Calculated properties

| Formula | Space group | Functional | Result |
|---|---|---|---|
| In$_{2}$Al$_{3}$AsP$_{4}$ | R3m | HSE06 | unit cell volume (hexagonal axes) 689.3 Å³; number of atoms in the cell 30; volume per atom 22.98 Å³ |
| NbCoPdSi2 | I-4m2 | PBEsol | unit cell volume 136.7 Å³; number of atoms in the cell 10 |
| Ta$_{2}$NbC$_{3}$ | P4/nmm | r2SCAN+SOC | unit cell volume 133.9 Å³; number of atoms in the cell 12 |
| Ba$_{3}$Pt$_{2}$AuAs$_{3}$ | R32 | PBEsol | conventional cell volume (hexagonal axes, Z = 3) 694.5 Å³ |
| Hf$_{2}$Se$_{3}$ | C2/m | r2SCAN | unit-cell volume 450.7 Å³; number of atoms in the cell 20 |
| MnRh$_{7}$Se$_{36}$Cl$_{24}$ | P1 | r2SCAN+rVV10 | unit cell volume (Z = 1) 1763 Å³; volume per atom 25.93 Å³ |
| MgTiIrPt | I-4m2 | PBEsol | conventional cell volume 118.5 Å³; number of atoms in the cell 8 |
| Mg$_{2}$HgTe$_{3}$ | Cmc2$_{1}$ | r2SCAN | volume of the conventional unit cell 824.6 Å³; number of atoms in the cell 24 |